First-principles data

Compound & Symmetry & Case & Method & Computed Eg [eV] & measured \\
\hline
CsKAl₂O₄ & Pbca, #61 & - & DFT-HSE06 & 5.93 & - \\
Sr₃PbF₈ & I4/mmm, #139 & - & DFT-HSE06 & 6.78 & - \\
C₁₀H₁₄F₃NO₃S & P2₁, #4 & - & r²SCAN+rVV10 & 2.94 & - \\
corundum-type In₂O₃ & R3̄c, #167 & [0001], [11̄00] shear strain component = +0.75% & DFT-r2SCAN & 1.76 & unstrained In2O3 (corundum type, R-3c): band gap 3.0 eV (approximate) \\
Zn₂OCl₂ & P3̄m1, #164 & - & r²SCAN+D3(BJ) & 2.52 & - \\
Sr₄SbBiO & I4mm, #107 & - & HISS & 1.80 & - \\
CaAgF₄ & I4₁/a, #88 & - & DFT-HSE06 & 3.03 & - \\
MgLu₃O & R3̄m, #166 & fixed MgGd₃O cell & DFT-PBEsol & 0.00 & - \\
Mn₃Co₂ & C2/c, #15 & - & HSEsol & 0.00 & - \\
Ta3NbO10 & P1 & - & DD-RSH-CAM & 5.17 & - \\
wurtz-stannite Ag₂CdGeS₄ & - & - & r²SCANh & 1.74 & Ag2CdGeS4 (orthorhombic): band gap 2.32 eV \\
TiV₂Rh₅ & Pbam, #55 & - & DFT-r2SCAN & 0.00 & - \\
C₅H₆Br₂N₂ & Cmce, #64 & - & r²SCAN+rVV10 & 3.04 & - \\
Cs₅Br₄Cl & Immm, #71 & - & DFT-HSE06 & 5.60 & - \\
Sc₂TaPt₉ & P4/mmm, #123 & - & DFT-r2SCAN & 0.00 & - \\
Al₄ZrGeSe₁₀ & Amm2, #38 & - & LAK & 0.32 & - \\